Calculations on hexagonal PrHg2 (P6/mmm, hexagonal) with r2SCAN (remark: not the ground state) yield a net magnetic moment of 2.50 μB per formula unit. Calculations on monoclinic sodium tellurate(VI) (Na2TeO4) (P2/c, monoclinic) with PBE yield a magnetic moment of 0.00 μB/formula unit. With HSE06, we obtain for monoclinic La3RhO6 (P21/c, monoclinic) a total magnetic moment per formula unit of 0.00 μB. With r²SCAN+D4, we obtain for rhombohedral W4P3Te2 (R3m, rhombohedral) a magnetic moment of 0.00 μB/formula unit. With r²SCAN+rVV10, we obtain for hexagonal La2NiCrO6 (P63/mmc, hexagonal) a magnetic moment of 4.0 μB/formula unit. With revTPSS, we obtain for Hf3Zn3N (Fd-3m) a magnetic moment per formula unit of 0.00 μB. With rVV10, we obtain for trigonal Ta2Re2STe7 (P3m1, trigonal) (remark: another spin order may be lower) a magnetic moment of 0.51 μB/formula unit. With r2SCAN, we obtain for hexagonal MnNbGaC (P-6m2, hexagonal) (remark: another spin order may be lower) a magnetic moment per formula unit of 2.99 μB. Calculations on rhombohedral CoCu3 (R-3m, rhombohedral) with PBEsol (remark: other calculations of this phase find no net moment) yield a M_tot of 1.51 μB per formula unit. Calculations on monoclinic Ba7Pt5 (C2/m, monoclinic) with r²SCAN+rVV10 yield a total magnetic moment of 0.00 μB/formula unit. Calculations on triclinic ZnNiSb2O5 (P1, triclinic) with r²SCAN+U+rVV10 yield a net moment m per formula unit of 0.00 μ_B. With r²SCAN+U+rVV10, we obtain for trigonal Ge2Te3 (P-31m, trigonal) a total magnetic moment of 0.00 μB per formula unit.